{"formula": "CdHClF2", "sg": "P21/m", "xc": "r2SCAN+rVV10", "volume of the conventional unit cell [Å³]": 123.2, "number of atoms in the cell": 10}
{"formula": "Cd4STe3", "sg": "R3m", "xc": "PET-MAD-S 1.6 (machine-learned potential)", "volume of the conventional unit cell (hexagonal axes) [Å³]": 782.0, "number of formula units Z": 3}
{"formula": "Au2 Co1 Ga1 Sc4", "sg": "#166", "xc": "r2SCAN", "volume of the conventional unit cell (hexagonal axes) [Å³]": 437.1, "number of atoms in the cell": 24}
{"formula": "Al4 Fe3 Ru1", "sg": "#123", "xc": "PET-OMat-S (machine-learned potential)", "volume of the conventional unit cell (8 atoms) [Å³]": 99.02}
{"formula": "Se1 Sn4 Te7", "sg": "#8", "xc": "rev-vdW-DF2", "volume of the conventional unit cell [Å³]": 826.0, "number of atoms in the cell": 24}
{"formula": "Rh1 Zn1", "sg": "#221", "xc": "PBE", "volume of the conventional unit cell (2 atoms) [Å³]": 27.52, "volume per atom [Å³]": 13.76}
{"formula": "Al1 Cr1 Hf1 N3", "sg": "#107", "xc": "SCAN", "remark": "doubtful: the cell isn't fully relaxed", "volume of the conventional unit cell (12 atoms) [Å³]": 115.3}
{"formula": "Ag3 Au3 Ga1 In2 Y3", "sg": "#44", "xc": "r2SCAN", "volume of the conventional unit cell (Z = 2) [Å³]": 491.0, "volume per atom [Å³]": 20.46}
{"formula": "TaRh", "sg": "P4/mmm", "xc": "r2SCAN+rVV10", "volume of the conventional unit cell (Z = 1) [Å³]": 30.94}
{"formula": "Ag1 Br4 Cs3", "sg": "#221", "xc": "PET-OMAD-S (machine-learned potential)", "volume of the conventional unit cell (Z = 1) [Å³]": 327.8}
{"formula": "Au1 O24 P6 Ta1 Ti2", "sg": "#146", "xc": "r2SCANh", "volume of the conventional unit cell (hexagonal axes) [Å³]": 1338, "number of atoms in the cell": 102}
{"formula": "Bi1 La1 Te1", "sg": "#129", "xc": "r2SCAN+rVV10", "volume of the conventional unit cell (Z = 2) [Å³]": 195.2, "volume per atom [Å³]": 32.53}
{"formula": "chalcopyrite CuAlS2", "sg": "I-42d", "xc": "r2SCAN", "volume of the conventional unit cell [Å³]": 293.8, "number of atoms in the cell": 16}
{"formula": "C1 Mg1 N2", "sg": "#166", "xc": "LDA", "volume of the conventional unit cell (hexagonal axes, 12 atoms) [Å³]": 125.3}
{"formula": "Ti4RuPtSi4", "sg": "C2/m", "xc": "PET-MAD-S 1.6 (machine-learned potential)", "volume of the conventional unit cell [Å³]": 295.4, "number of formula units Z": 2}
{"formula": "Ni1 Pt1 Sn1", "sg": "#11", "xc": "PET-OMat-S (machine-learned potential)", "volume of the conventional unit cell [Å³]": 99.65, "number of atoms in the cell": 6, "volume per atom [Å³]": 16.61}